DFT-PBEsol gives Ru2NiAgAl6 (space group C2) an electronic DOS in a window of about ±0.4 eV centered on the Fermi energy of 0.214 states/eV per atom.

DFT-HSE06 predicts that LiCu2VSe4 (space group No. 111) has a net magnetic moment μ of 0.00 Bohr magnetons per atom.

r2SCAN+rVV10 predicts that Sb-121 Moessbauer spectrometry of Sb2Te3 (space group No. 12) has a mean isomer shift δ with respect to InSb of -5.57 mm/s.

DFT-r2SCAN gives MgInAlS4 (space group I-4) an elastic tensor component C16 of 0.9 GPa.

DFT-r2SCAN predicts that MgMo2Si2 (space group P4/mbm) has an electronic DOS in a window of about ±0.4 eV centered on the Fermi energy of 0.188 states/eV per atom.

HSE06+D3(BJ) gives NbFeSe2 (space group No. 14) an electronic DOS in a window of about ±0.4 eV centered on the Fermi energy of 0.169 states/eV per atom, a spin polarization around the Fermi energy of -20.18 % and a largest local spin magnetic moment μ_spin of 2.900 Bohr magnetons.

DFT-r2SCAN gives cubic quadruple perovskite LaMn7O12 a formation energy from the elements of -2.32 eV atom⁻¹.

DFT-r2SCAN gives the (11-20) surface of La3CrWO6S3 (space group P63/m) (ending in half a plane of La over S, from the bulk band edges) a VBM depth below vacuum of 4.06 eV.

DFT-r2SCAN predicts that CaZn3Si2 (space group No. 12) has a ρλ along the worst axis of 45.5 ×10⁻¹⁶ Ω m².

r2SCAN with HSE06 band edges gives a RuZn3 contact on 4H-SiC(0001) (remark: this method failed its lab check) an n-type barrier height of 1.86 eV and a p-type barrier height of 1.28 eV.

DFT-r2SCAN gives the (11-2) surface of beta-OsP4 (space group P-1) (ending in 2 P over 3 P) a surface energy per unit area of 1.33 J m-2.

PET-OMat-S (machine-learned potential) gives TaPtAl (space group No. 216) a V/N of 18.6 Å³ per atom.

DFT-r2SCAN predicts that Sr8Rh3NbO16 (space group No. 121) has a Vzz(Nb) of 3.12 ×10²¹ V/m², an asymmetry parameter η of the Nb EFG tensor of 0.00, a modulus of the niobium nuclear quadrupole coupling e²Qq/h of 24.1 MHz and a Nb NQR frequency ν_NQR (highest line) of 4.02 MHz.

DFT-r2SCAN predicts that Ta3NbW (space group No. 12) has a V/N of 17.5 Å³ per atom.

PBEsol+DMFT predicts that TaWMo4 (space group No. 65) has a largest long-lived d-shell local moment in the paramagnetic state of 0.061 Bohr magnetons, a maximum instantaneous local moment of a d shell of 1.736 Bohr magnetons and a quasiparticle mass enhancement of 1.062.

HSEsol predicts that CuAuCdGeS3Te (space group No. 1) (at a pressure of 4 GPa) has a theoretical minimum direct band gap of 1.103 eV.

r2SCAN+rVV10 predicts that La0.63Al0.19Hf0.09Y0.09O0.906N0.426 glass (remark: a learned potential made the glass; this method failed its lab check; its conductivities tend to be low) has a kAF (T = 100 K) of 0.397 W/mK, a kAF (T = 150 K) of 0.522 W/mK, a kAF (T = 200 K) of 0.607 W/mK, a kAF (T = 250 K) of 0.664 W/mK, a kAF (T = 400 K) of 0.750 W/mK and a kAF (T = 500 K) of 0.774 W/mK.

HSE06+SOC predicts that AgZnInSe3 (space group No. 8) has an undoped Seebeck coefficient at 600 K in the density-of-states scattering model of -752 μV/K and an undoped Seebeck coefficient at 900 K in the density-of-states scattering model of -494 μV/K.

SCAN+rVV10 predicts that MgSe (space group R3m) (+3% uniaxial strain along [1-100], other dimensions held) has a ΔE vs. the undeformed cell of 5.301 meV per atom and a uniaxial tensile stress (negative in compression) of 2.244 GPa.

DFT-r2SCAN gives La2RuRhB2N2 (space group No. 115) a Rh 4d PDOS per atom integrated over occupied states of 8.2, an EF-referenced center of mass of the occupied Rh 4d partial DOS of -2.84 eV, a B 2p PDOS per atom integrated over occupied states of 2.0, an EF-referenced center of mass of the occupied B 2p partial DOS of -4.28 eV, a N 2p PDOS per atom integrated over occupied states of 3.9 and an EF-referenced center of mass of the occupied N 2p partial DOS of -3.75 eV.

DFT-PBEsol gives Ga2BAlN3Sb (space group No. 6) (at the lattice parameters of Ga2BAlN3As) a lowest Γ-point phonon frequency excluding acoustic modes (imaginary reported as negative) of -101.1 cm^-1.

DFT-r2SCAN predicts that CaIn2F6 (space group No. 15) has an In 5s PDOS per atom integrated over occupied states of 0.8, a centroid of the occupied In 5s PDOS (E_VBM = 0) of -3.82 eV, an In 5p PDOS per atom integrated over occupied states of 0.8, a centroid of the occupied In 5p PDOS (E_VBM = 0) of -3.34 eV, a F 2p PDOS per atom integrated over occupied states of 5.6 and a centroid of the occupied F 2p PDOS (E_VBM = 0) of -3.80 eV.

N12 predicts that MgNbFeAl (space group F-43m) has a Voigt-Reuss-Hill Poisson ratio ν_VRH of 0.334, a polycrystalline longitudinal elastic wave velocity vl of 6.031 km s⁻¹, a polycrystalline transverse sound velocity of 3.009 km s⁻¹ and a θD^el of 414.2 K.

r2SCAN+rVV10 gives 43.4Al2O3·45TiO2·11.6Sc2O3 glass (remark: a learned potential made the glass; this method failed its lab check; its conductivities tend to be low) a kAF (T = 100 K) of 0.541 W/mK, a kAF (T = 150 K) of 0.833 W/mK, a kAF (T = 200 K) of 1.05 W/mK, a kAF (T = 250 K) of 1.21 W/mK, a kAF (T = 400 K) of 1.48 W/mK and a kAF (T = 500 K) of 1.56 W/mK.

r2SCAN+rVV10 with HSE06 band edges gives F on the S site in Bi4Se3S3 (space group No. 26) (Wyckoff 2b, (x, y, z) = (0.5, 0.45, 0.27)) a (1+/1-) thermodynamic transition level above the valence band edge of 1.54 eV and a (1+/1-) thermodynamic transition level below the conduction band edge of 0.15 eV.

DFT-r2SCAN predicts that YNi2Ga2 (space group I4/mmm) has an average atomic basin volume of yttrium from Bader analysis of 15.5 Å³, an average atomic basin volume of nickel from Bader analysis of 15.3 Å³ and an average atomic basin volume of gallium from Bader analysis of 17.2 Å³.

TM gives SrCaPt2Ga (space group No. 44) (biaxially strained by -1.5% in the (010) plane, cell otherwise fixed) an electronic DOS in a window of about ±0.2 eV centered on the Fermi energy of 0.400 states/eV per atom.

r2SCAN+U gives Ge2V2O7 (space group No. 15) an O 2p PDOS per atom integrated over occupied states of 5.0 and a centroid of the occupied O 2p PDOS (E_VBM = 0) of -4.47 eV.

DFT-r2SCAN predicts that Pt4Cu3Al (space group No. 139) has a dNN(Pt–Al) of 2.61 Å and a dNN(Pt–Cu) of 2.61 Å.

HSE06+SOC gives free holes in Na2PtS2 (space group No. 36) a Seebeck coefficient at 900 K and a carrier concentration of 1e+18 cm⁻³ of 818 μV/K, a Seebeck coefficient at 900 K and a carrier concentration of 1e+19 cm⁻³ of 620 μV/K, a Seebeck coefficient at 900 K and a carrier concentration of 1e+20 cm⁻³ of 421 μV/K and a Seebeck coefficient at 900 K and a carrier concentration of 1e+21 cm⁻³ of 224 μV/K.

r2SCAN shifted to the HSE06 gap gives Rb2Pu(PO4)2 (space group No. 147) a long-wavelength index of refraction of 1.62, an ion-clamped dielectric constant of 2.62, an optical constant n at 589 nm of 1.64, an optical anisotropy Δn in the long-wavelength limit of 0.012, a double refraction for 589 nm light of 0.012 and a V-number of 33.

a thermal average over PBEsol's bands (fitted to HSE06's, with spin-orbit coupling) predicts that chalcopyrite LiGaTe2 (space group No. 122) has a HSE06 conductivity effective mass of electrons of 0.843 mₑ.